Calculated properties

Co1 Ni1 O6 Sr2 in P4/mmm | GGA-PBEsol | conventional cell volume (10 atoms) 108.1 Å³
Cd1 Hg1 S4 Zn2 in P3m1 | r²SCAN | conventional cell volume (8 atoms) 180.4 Å³
Ag2In in C2/c | PET-OMat-S (machine-learned potential) | conventional cell volume (12 atoms) 235.2 Å³
Al1 As1 O6 Si1 in P4<sub>2</sub>nm | r²SCAN+rVV10 | conventional cell volume (Z = 2) 152.5 Å³ | volume per atom 8.470 Å³
Hf1 Mo1 N2 O2 in C2/m | GGA-PBEsol | conventional cell volume 327.3 Å³ | number of formula units Z 4
In2BiO5 in C2/c | r²SCAN | conventional cell volume (Z = 4) 454.3 Å³
Ba1 Mn1 Pb2 in I4/mmm | MACE-MPA-0 (machine-learned potential) | conventional cell volume 538.5 Å³ | number of atoms in the cell 16
Ga2 N1 P1 in P-6m2 | LDA | conventional cell volume (Z = 1) 66.22 Å³
Cs2 I6 In1 K1 in Fm-3m | GGA-PBE | conventional cell volume 1927 Å³ | number of formula units Z 4 | volume per atom 48.16 Å³
Lu1 N4 O2 Ta2 Y1 in Fmm2 | MACE-MPA-0+D3(BJ) (machine-learned potential) | conventional cell volume 487.2 Å³ | number of atoms in the cell 40
BaSn2F6 in C2/c | r²SCAN | conventional cell volume 623.9 Å³ | number of formula units Z 4
Cu1 Sn1 Sr1 in P6<sub>3</sub>/mmc | GGA-PBEsol | conventional cell volume (6 atoms) 157.7 Å³
WC-type niobium nitride | revPBE | conventional cell volume (Z = 1) 22.07 Å³
Al1 As3 Ga4 Sb2 in Cm | MACE-MPA-0 (machine-learned potential) | conventional cell volume 518.2 Å³ | number of atoms in the cell 20
nickel orthosilicate spinel | Hartree-Fock | conventional cell volume 534.6 Å³ | number of atoms in the cell 56
Al2 Pd8 Sb1 in C2/m | r²SCAN | conventional cell volume (Z = 2) 337.7 Å³ | volume per atom 15.35 Å³
Mo1 O7 Rh1 Ta1 in Cc | r²SCAN+rVV10 | conventional cell volume 448.8 Å³ | number of formula units Z 4
Al1 Cu1 Mo3 Nb3 in R3 | GGA-PBEsol | conventional cell volume (hexagonal axes) 373.6 Å³ | number of atoms in the cell 24
Ag3 Br8 Os1 in C222 | r²SCAN+rVV10 | conventional cell volume (Z = 2) 665.0 Å³
Al1 As2 In5 P4 in P3m1 | GGA-PBEsol | conventional cell volume (Z = 1) 304.8 Å³
N8 Sc3 Ti5 in R-3m | r²SCAN | conventional cell volume (hexagonal axes) 483.8 Å³ | number of atoms in the cell 48
As1 I1 Se1 in P2<sub>1</sub>/c | r²SCAN+D4 | conventional cell volume 370.4 Å³ | number of atoms in the cell 12
TaPd2Cu in P4/mmm | N12 | conventional cell volume (Z = 1) 58.49 Å³
Al3 N4 Y1 in Cm | GGA-PBEsol | conventional cell volume (Z = 2) 194.7 Å³